Calculated properties

With r²SCAN, we obtain for the (001) surface of YNi4Si in Cmmm (ending in Ni2Si over YNi2) an E_vac − EF of 4.98 eV.
Calculations on NbMo₇(101) in P4/mmm (terminated by NbMo over 2 Mo) with r²SCAN yield an E_vac − EF of 3.73 eV.
With r²SCAN, we obtain for ScCrO₄(100) in I4₁/amd (terminated by O over ScCrO₂) an E_vac − EF of 5.62 eV.
With HSE03, we obtain for TiNb₃CN₃(112̄0) in R3m (7.7 Å film) an E_vac − EF of 3.49 eV.